First-principles data

Q: What does PET-OMat-S (machine-learned potential) give for Nb<sub>2</sub>LiNaO<sub>6</sub> in R3?
A: The volume of the conventional unit cell (hexagonal axes) is 377.2 Å³ and the number of atoms in the cell is 30.

Task: estimate the DFT-HSE06 result for KMn2Br7 in Cmmm (remark: not the ground state).
Answer: volume of the conventional unit cell (20 atoms) 690.0 Å³

Task: estimate the DFT-PBEsol result for Co<sub>2</sub>Fe<sub>3</sub>V<sub>3</sub> in P-4m2.
Answer: volume of the conventional unit cell (8 atoms) 90.75 Å³

Q: What does DFT-HSE06 give for Sb<sub>4</sub>P<sub>3</sub>Se in Pm (remark: doubtful: it relaxed to a cell whose proportions differ from the given one's by over 8%)?
A: The volume of the conventional unit cell is 195.2 Å³, the number of atoms in the cell is 8 and the volume per atom is 24.40 Å³.

Task: estimate the r²SCAN+rVV10 result for InHg<sub>2</sub>Ca in Fm-3m.
Answer: volume of the conventional unit cell (16 atoms) 380.5 Å³

Q: What does r²SCANh give for Ti3O3N2 in Cmcm?
A: The volume of the conventional unit cell (Z = 4) is 362.6 Å³.

Task: estimate the DFT-r2SCAN result for CaNaSbF<sub>6</sub> in P3.
Answer: volume of the conventional unit cell (Z = 1) 115.6 Å³

Task: estimate the DFT-r2SCAN result for stannite copper cadmium tin selenide in I-42m.
Answer: volume of the conventional unit cell 393.4 Å³, number of atoms in the cell 16 and volume per atom 24.58 Å³

Task: estimate the SevenNet-l3i5 (machine-learned potential) result for TlBi<sub>2</sub>O<sub>4</sub>F in C2/m.
Answer: volume of the conventional unit cell (Z = 2) 239.4 Å³

Q: What does DFT-PBE give for Mg<sub>14</sub>SiPb in Amm2?
A: The volume of the conventional unit cell (Z = 2) is 724.3 Å³.

Task: estimate the PET-OMAD-S (machine-learned potential) result for Zn<sub>5</sub>PbS<sub>5</sub>Se in P3m1.
Answer: volume of the conventional unit cell 259.8 Å³ and number of atoms in the cell 12

Q: What does BEEF-vdW give for Ru<sub>2</sub>O<sub>5</sub> in C2/m?
A: The volume of the conventional unit cell is 183.6 Å³ and the number of formula units Z is 2.

Task: estimate the DFT-PBEsol result for orthorhombic nickel germanide.
Answer: volume of the conventional unit cell 104.9 Å³ and number of formula units Z 4

Task: estimate the DFT-PBEsol result for LiNaAl2Se4 in I-42m.
Answer: volume of the conventional unit cell (16 atoms) 393.9 Å³

Q: What does SevenNet-0+D3(BJ) (machine-learned potential) give for orthorhombic perovskite scandium aluminate?
A: The volume of the conventional unit cell is 187.0 Å³, the number of atoms in the cell is 20 and the volume per atom is 9.349 Å³.

Task: estimate the DFT-r2SCAN result for MoRu3 in P63/mmc.
Answer: volume of the conventional unit cell (Z = 2) 111.8 Å³